At the PET-OMAD-S (machine-learned potential) level, Cd3SnS3Te [R3m] shows an E_form of -0.45 eV/atom. At the MS1 level, chalcopyrite CuBSe₂ shows an E_form of -0.12 eV/atom. According to HSE06, In₄Al₂P₃Sb₃ [R3] (remark: doubtful: it includes the strain energy of another functional's geometry) has an E_form of -0.24 eV/atom. According to r2SCAN+U, Sr₃LaMn₄O₁₀ [Pm] has an E_form of -2.71 eV/atom. According to LDA, K₃AuSe₂ [R3̄c] has an E_form of -0.98 eV/atom. At the HSE06 level, Mo₂TiSi₂C₅ [P3m1] (remark: doubtful: it includes the strain energy of another functional's geometry) shows an E_form of 0.23 eV/atom. According to r2SCAN+rVV10, Y₂In₃SnTe₆ [C2/m] has an E_form of -0.85 eV/atom. According to r2SCAN, Zn₂Ge₂As₃P [C2] has an E_form of -0.24 eV/atom. At the r2SCAN+rVV10 level, VCr₂C₂ [Cmcm] shows an E_form of -0.19 eV/atom. At the HSE06 level, weissbergite (TlSbS2) [P-1] (remark: it relaxed far from the starting structure) shows an E_form of -0.35 eV/atom. At the r2SCAN+rVV10 level, Na₂LiGaSb₂ [Ibam] shows an E_form of -0.53 eV/atom. At the HSE06 level, Zn₅S₂Se₂Te [C2/m] (remark: doubtful: it includes the strain energy of another functional's geometry) shows an E_form of -0.52 eV/atom. At the r2SCAN level, MnAu₈Ga₂ [C2/m] shows an E_form of -0.13 eV/atom. At the r2SCAN level, Cs₂Sb [Pnma] shows an E_form of -0.58 eV/atom. According to r2SCAN, LiAg2PSe4 [I-4] has an E_form of -0.40 eV/atom. According to SCAN, Ag₂CaPbBr₆ [R3] (remark: doubtful: it includes the strain energy of another functional's geometry) has an E_form of -1.24 eV/atom. At the r2SCAN level, Hf5VN6 [C2/m] shows an E_form of -1.79 eV/atom. According to PET-OMat-S (machine-learned potential), HfPdCuIn [F4̄3m] has an E_form of -0.44 eV/atom. At the HSE06 level, Fe2AgGa3 [P4/mmm] (remark: doubtful: it relaxed to a cell whose proportions differ from the given one's by over 8%) shows an E_form of 0.06 eV/atom. According to MACE-MPA-0 (machine-learned potential), NbMo₆ [R3̄m] has an E_form of -0.06 eV/atom. According to PBEsol, HgBe₃S₂Te₂ [R3m] has an E_form of -0.52 eV/atom. According to r2SCAN+rVV10, BaNb2O4 [Pmmn] has an E_form of -2.90 eV/atom. At the r2SCAN level, Zr₂Fe₂Al [Cmmm] shows an E_form of -0.17 eV/atom. According to PBEsol, YAu₅Al₂ [I4/mmm] has an E_form of -0.52 eV/atom. According to r2SCAN, NbMnSi [P4/nmm] has an E_form of -0.57 eV/atom. According to r2SCAN, SrMg2CoH8 [P-3m1] has an E_form of -0.39 eV/atom. At the r2SCAN+SOC level, Rb₂KTlCl₄ [P2/m] shows an E_form of -1.94 eV/atom. According to PET-MAD-S 1.6 (machine-learned potential), LaMgAg2In2 [P-3m1] has an E_form of -0.40 eV/atom. According to r2SCAN, Y2Fe9Al8 [R-3m] has an E_form of -0.32 eV/atom. According to r2SCAN+rVV10, K₃Pu₃GeS₈ [R3̄m] has an E_form of -1.60 eV/atom. At the r2SCAN level, Al₅C₃N [P6₃mc] shows an E_form of -0.48 eV/atom. According to r2SCAN, Na₂YSbO [P4/mmm] has an E_form of -1.64 eV/atom.